When β-iron disilicide is calculated with HSEsol, the magnetic moment per formula unit is 0.00 μB.
When CoZnO2 (space group P3m1) is calculated with SCAN (remark: other calculations of this phase find no net moment), the magnetic moment per formula unit is 3.0 μB.
When CsTaTe3 (space group P63/mmc) is calculated with HSEsol, the magnetic moment per formula unit is 0.00 μB.
When Tl₂MnSnSe₄ (thallium manganese tin selenide) (space group I-42m) is calculated with r2SCAN+rVV10, the magnetic moment per formula unit is 0.00 μB.